DFT results

We ran r²SCAN on BaGaIr (P6_3/mmc, #194) and found that its energy above hull (E_hull) is 61 meV atom⁻¹, its atomization energy per atom is 4.51 eV per atom, its density of states at the Fermi level is 0.37 per eV per atom, its band value of the electronic specific heat coefficient is 2.64 mJ/(mol K²), its calculated density is 8.54 g/cm^3 and its E_form (SOC) is -0.482 eV per atom. We ran r²SCAN on GaIn4RhSc (P4/mmm, #123) and found that its energy above hull (E_hull) is 41 meV atom⁻¹, its atomization energy per atom is 3.58 eV per atom, its density of states at the Fermi level is 0.33 per eV per atom, its band value of the electronic specific heat coefficient is 5.46 mJ/(mol K²) and its calculated density is 7.70 g/cm^3. When RhRu2Y4 (R-3m, #166) is calculated with r²SCAN, the energy above hull (E_hull) is 73 meV atom⁻¹, the atomization energy per atom is 5.35 eV per atom, the density of states at the Fermi level is 0.62 per eV per atom, the band value of the electronic specific heat coefficient is 10.22 mJ/(mol K²) and the calculated density is 7.05 g/cm^3. When Au6Nd3Sn5 (Pmmn, #59) is calculated with r²SCAN (remark: 4f levels left out), the energy above hull (E_hull) is 6 meV atom⁻¹, the density of states at the Fermi level is 0.35 per eV per atom, the band value of the electronic specific heat coefficient is 11.5 mJ/(mol K²), the calculated density is 11.36 g/cm^3 and the E_form (SOC) is -0.651 eV per atom. We ran r²SCAN on ScAu2Zn (Fm-3m) and found that its energy above hull (E_hull) is 30 meV atom⁻¹, its atomization energy per atom is 3.73 eV per atom, its density of states at the Fermi level is 0.45 per eV per atom, its band value of the electronic specific heat coefficient is 4.28 mJ/(mol K²), its calculated density is 12.05 g/cm^3 and its E_form (SOC) is -0.658 eV per atom. When Au2Pd2Si4Sr3 (Immm, #71) is calculated with r²SCAN, the energy above hull (E_hull) is 0.0 meV atom⁻¹, the atomization energy per atom is 4.31 eV per atom, the density of states at the Fermi level is 0.48 per eV per atom, the band value of the electronic specific heat coefficient is 12.4 mJ/(mol K²), the calculated density is 6.89 g/cm^3 and the E_form (SOC) is -0.764 eV per atom. We ran r²SCAN on Au3PdSr4 (Pmm2, #25) and found that its energy above hull (E_hull) is 4 meV atom⁻¹, its atomization energy per atom is 3.47 eV per atom, its density of states at the Fermi level is 0.49 per eV per atom, its band value of the electronic specific heat coefficient is 9.20 mJ/(mol K²), its calculated density is 7.51 g/cm^3 and its E_form (SOC) is -0.772 eV per atom. When Ge3MgNi (Cmmm, #65) is calculated with r²SCAN, the energy above hull (E_hull) is 126 meV atom⁻¹, the atomization energy per atom is 3.69 eV per atom, the density of states at the Fermi level is 0.26 per eV per atom, the band value of the electronic specific heat coefficient is 3.05 mJ/(mol K²) and the calculated density is 5.80 g/cm^3. When Cu4SnY (F-43m, #216) is calculated with r²SCAN, the energy above hull (E_hull) is 142 meV atom⁻¹, the atomization energy per atom is 4.02 eV per atom, the density of states at the Fermi level is 0.58 per eV per atom, the band value of the electronic specific heat coefficient is 8.16 mJ/(mol K²), the calculated density is 8.15 g/cm^3 and the E_form (SOC) is -0.198 eV per atom. We ran r²SCAN on Ba2Ir3PtSn4 (P-4m2, #115) and found that its energy above hull (E_hull) is 51 meV atom⁻¹, its atomization energy per atom is 4.97 eV per atom, its density of states at the Fermi level is 0.78 per eV per atom, its band value of the electronic specific heat coefficient is 18.3 mJ/(mol K²), its calculated density is 10.69 g/cm^3 and its E_form (SOC) is -0.531 eV per atom. When Ti4C3As (P63/mmc) is calculated with r²SCAN, the energy above hull (E_hull) is 2 meV atom⁻¹, the atomization energy per atom is 6.56 eV per atom, the density of states at the Fermi level is 0.46 per eV per atom, the band value of the electronic specific heat coefficient is 8.72 mJ/(mol K²) and the calculated density is 5.38 g/cm^3. We ran r²SCAN on AsPrS (Pnma, #62) and found that its energy above hull (E_hull) is 0.0 meV atom⁻¹, its density of states at the Fermi level is 0.004 per eV per atom, its band value of the electronic specific heat coefficient is 0.024 mJ/(mol K²) and its calculated density is 5.89 g/cm^3. We ran r²SCAN on BiIn2Sn4 (Cmmm, #65) and found that its energy above hull (E_hull) is 204 meV atom⁻¹, its atomization energy per atom is 2.70 eV per atom, its density of states at the Fermi level is 0.53 per eV per atom, its band value of the electronic specific heat coefficient is 8.75 mJ/(mol K²), its calculated density is 7.61 g/cm^3 and its E_form (SOC) is 0.181 eV per atom. We ran r²SCAN on InLa7 (Fm-3m, #225) and found that its energy above hull (E_hull) is 47 meV atom⁻¹, its atomization energy per atom is 3.89 eV per atom, its density of states at the Fermi level is 1.20 per eV per atom, its band value of the electronic specific heat coefficient is 22.64 mJ/(mol K²) and its calculated density is 6.61 g/cm^3. We ran r²SCAN on In12La3Zr (P4/mmm, #123) and found that its energy above hull (E_hull) is 17 meV atom⁻¹, its atomization energy per atom is 3.41 eV per atom, its density of states at the Fermi level is 0.44 per eV per atom, its band value of the electronic specific heat coefficient is 16.6 mJ/(mol K²) and its calculated density is 7.57 g/cm^3. We ran r²SCAN on CeOsGeH2 (Cmcm) and found that its energy above hull (E_hull) is 28 meV atom⁻¹, its atomization energy per atom is 4.66 eV per atom, its density of states at the Fermi level is 0.44 per eV per atom, its band value of the electronic specific heat coefficient is 5.25 mJ/(mol K²), its calculated density is 10.43 g/cm^3 and its E_form (SOC) is -0.521 eV per atom. When CuLa2Ni3Sb4 (P-4m2, #115) is calculated with r²SCAN, the energy above hull (E_hull) is 8 meV atom⁻¹, the atomization energy per atom is 4.31 eV per atom, the density of states at the Fermi level is 0.31 per eV per atom, the band value of the electronic specific heat coefficient is 7.4 mJ/(mol K²), the calculated density is 8.12 g/cm^3 and the E_form (SOC) is -0.718 eV per atom. We ran r²SCAN on CoNiSc (Imma, #74) and found that its energy above hull (E_hull) is 35 meV atom⁻¹, its atomization energy per atom is 4.82 eV per atom, its density of states at the Fermi level is 0.72 per eV per atom, its band value of the electronic specific heat coefficient is 5.13 mJ/(mol K²) and its calculated density is 6.66 g/cm^3. We ran r²SCAN on Pd6Sc5Y (Cmmm, #65) and found that its energy above hull (E_hull) is 18 meV atom⁻¹, its atomization energy per atom is 4.96 eV per atom, its density of states at the Fermi level is 0.61 per eV per atom, its band value of the electronic specific heat coefficient is 17.2 mJ/(mol K²) and its calculated density is 7.13 g/cm^3. We ran r2SCAN+rVV10 on Se4SnY6 (Cmcm, #63) and found that its energy above hull (E_hull) is 8 meV atom⁻¹, its atomization energy per atom is 5.36 eV per atom, its density of states at the Fermi level is 0.58 per eV per atom, its band value of the electronic specific heat coefficient is 15.0 mJ/(mol K²), its calculated density is 5.75 g/cm^3 and its E_form (SOC) is -1.693 eV per atom. We ran r²SCAN on Ca2CoIr2 (Immm, #71) and found that its energy above hull (E_hull) is 5 meV atom⁻¹, its atomization energy per atom is 4.99 eV per atom, its density of states at the Fermi level is 0.42 per eV per atom, its band value of the electronic specific heat coefficient is 4.90 mJ/(mol K²), its calculated density is 8.70 g/cm^3 and its E_form (SOC) is -0.358 eV per atom. We ran r²SCAN on AlLa2Pd4Zn3 (P-4m2, #115) and found that its energy above hull (E_hull) is 37 meV atom⁻¹, its atomization energy per atom is 3.95 eV per atom, its density of states at the Fermi level is 0.52 per eV per atom, its band value of the electronic specific heat coefficient is 12.2 mJ/(mol K²) and its calculated density is 7.94 g/cm^3. When Au6CuNi (I4/mmm, #139) is calculated with r²SCAN, the energy above hull (E_hull) is 26 meV atom⁻¹, the atomization energy per atom is 3.63 eV per atom, the density of states at the Fermi level is 0.41 per eV per atom, the band value of the electronic specific heat coefficient is 7.68 mJ/(mol K²), the calculated density is 17.04 g/cm^3 and the E_form (SOC) is 0.002 eV per atom. When CoPd4 (I4/mmm, #139) is calculated with r²SCAN, the energy above hull (E_hull) is 6 meV atom⁻¹, the atomization energy per atom is 4.24 eV per atom, the density of states at the Fermi level is 0.93 per eV per atom, the band value of the electronic specific heat coefficient is 10.95 mJ/(mol K²) and the calculated density is 11.31 g/cm^3.